DFT results

At the PBEsol+DMFT level, Co2Ag2Ir3 in Cm, #8 shows an electronic specific heat coefficient of 55.244 mJ/(mol K²).

At the DFT (r2SCAN) level, Ag2AuSn in I-4m2, #119 shows a convex hull distance ΔE_hull of 57 meV atom⁻¹, a cohesive energy per atom of 3.12 eV per atom, a N(EF) of 0.20 per eV per atom, a bare Sommerfeld coefficient of 1.92 mJ/(mol K²), a crystal density of 11.65 g/cm³ and a formation energy per atom including spin-orbit coupling of -0.009 eV per atom.